Simulation summary

AgPdTe4 in P-3m1, trigonal was studied in rev-vdW-DF2, where its fraction of the Wulff shape covered by the predominant {hkl} family equals 54 %, its degree of elongation of the equilibrium particle shape equals 1, its Wulff shape sphericity Ψ equals 0.92 and its energy of formation of a 5 nm nanocrystal equals -0.058 eV atom⁻¹.